{"formula": "K2Au(IO3)5", "sg": "#36", "xc": "DFT (r2SCAN)", "mean Bader charge (K) [e]": 0.90, "mean Bader charge (Au) [e]": 1.27, "mean Bader charge (I) [e]": 2.69, "mean Bader charge (O) [e]": -1.10}
{"formula": "HfNb3Sn2C2", "sg": "#156", "xc": "DFT (r2SCAN)", "unscreened plasma energy of free electrons [eV]": 4.86, "least unscreened plasma energy over polarisations [eV]": 2.95, "lowest plasmon [eV]": 18.16, "sunlight absorbed by an opaque piece [%]": 42, "daylight through a 10 nm film [%]": 29, "width of hyperbolic range [eV]": 0.00}